Computed values

BeCrCl4 (P42/mcm) by r2SCAN+rVV10 -> density 2.23 g/cm³, energy above competing phases 65 meV/atom, cohesive energy 3.66 eV/atom
Mg2Ni20B7 (Fm-3m) by GGA-PBEsol -> density 7.76 g/cm³, states at Fermi level 0.28 per eV per atom
Hf3ZrCN3 (No. 221) by r2SCAN, from the optical spectrum -> plasma energy of the free electrons 7.43 eV
LiOH·2H2O (No. 108) by r2SCAN+rVV10 -> energy of formation -1.3 eV/atom
NaNbTe2 (No. 194) by r²SCAN -> net moment 0.0 μB/atom
SnO (Pbca) by a calculation of effective masses (r2SCAN on HSE06's structure, without spin-orbit coupling) -> mean hole mass 0.79 mₑ, density-of-states mass of the electrons 0.74 mₑ, electron mass in the lightest direction 0.32 mₑ, electron mass in the heaviest direction 1.13 mₑ, electrons' distance to the next band at their edge 0.50 eV, density-of-states mass of the holes 1.57 mₑ
Lu2Pt3Au3 (No. 166) by r²SCAN -> density 17.83 g/cm³, cohesive energy 5.35 eV/atom, states at Fermi level 0.42 per eV per atom
ThHfO4 (No. 14) by r²SCAN -> net moment 0.0 μB/atom
HfSi (Cmcm) by GGA-PBEsol -> phonon-limited resistivity at 300 K along the best direction 9.99 μΩ cm, ratio of the highest to the lowest resistivity by direction 1.25, phonon-limited resistivity at 77 K by Ziman's formula 1.49 μΩ cm, rise of the phonon-limited resistivity with temperature at 300 K 0.39 % per K, Drude lifetime of the electrons at 300 K 29.0 fs, plasma energy in PBEsol 3.84 eV
Na3CoO4 (No. 2) by r²SCAN -> energy of formation -1.4 eV/atom
fcc Cu, pressure: 3 GPa by revPBE -> density of states within about 0.2 eV of the Fermi level 0.284 states/eV per atom, mean Fermi velocity 11.38 10⁵ m/s
LiAlH4 (I41/a), compare: structure by RPBE against the same structure -> energy in RPBE above the lower structure in its try's report 24 meV per atom
InSe (No. 160), freestanding sheet, 3 layers thick by PBE+D3(BJ) -> cleavage energy 0.3 J/m2
Co3CdN (No. 221), double counting: fixed, kelvin: 600 by PBEsol+DMFT at 600 K with a fixed double counting, paramagnetic -> paramagnet's gap by DMFT 0.0 eV, mass enhancement by DMFT 2.6, electronic heat capacity coefficient γ by DMFT, per formula unit 58.4 mJ/(mol K²), paramagnet's largest lasting local moment along one axis by DMFT 0.7 μB, largest instantaneous local moment along one axis by DMFT 1.54 μB
10 um 3C-SiC with 2E15/cm3 doping by GGA-PBEsol -> energy above the binaries 0.0 meV per atom
BaBeSi2Te6 (No. 1) by HSEsol -> calculated least direct gap 1.69 eV, density 5.05 g/cm³
Sm2Rh4InPb (No. 123) by GGA-PBE -> density 11.07 g/cm³, energy above competing phases 34 meV/atom, states at Fermi level 0.37 per eV per atom
MgSnO2 (No. 99) by LDA -> energy of formation -2.0 eV/atom
Cs2SnF6 (No. 164) by r²SCAN -> density 4.78 g/cm³, cohesive energy 4.12 eV/atom
Zn2SeTe (No. 156), pressure: 8 GPa by GGA-PBEsol -> calculated band gap 0.7 eV; vs observed: ZnSe0.5Te0.5 (alloy, F-43m) at ambient pressure: band gap = 2.3 eV
LuRh6SiAs3 (No. 187) by r²SCAN -> density 10.48 g/cm³, energy above competing phases -27 meV/atom, cohesive energy 5.41 eV/atom, states at Fermi level 0.46 per eV per atom
LuCuTe2 (P3m1) by r²SCAN -> net moment 0.0 μB/atom
Li2SnGe2O7 (C2/c) by r²SCAN -> density 4.83 g/cm³, energy above competing phases 58 meV/atom, cohesive energy 4.77 eV/atom
BiCrO3 (No. 33) by r2SCAN+U -> density 8.69 g/cm³, energy above competing phases 20 meV/atom; vs observed: BiCrO3 (perovskite, C2/c): density = 8.715 g/cm³ (from unit-cell volume)